Mo2Ga4Al3 in C2/m, monoclinic
functional: r²SCAN
elastic constant C46: 14.5 GPa

Pr2Re3B6 in C2/c, monoclinic
functional: r²SCAN
elastic constant C46: -11.3 GPa

LaPtSn in P-62m
functional: r²SCAN
elastic constant C11: 154 GPa
elastic constant C12: 58.4 GPa
elastic constant C13: 80.0 GPa
elastic constant C33: 166 GPa
elastic constant C44: 51.3 GPa

C2H7N3O3 in Pna21, orthorhombic
functional: r²SCAN+rVV10
elastic constant C11: 40.4 GPa
elastic constant C12: 14.3 GPa
elastic constant C13: 35.3 GPa
elastic constant C22: 24.9 GPa
elastic constant C23: 19.0 GPa
elastic constant C33: 76.0 GPa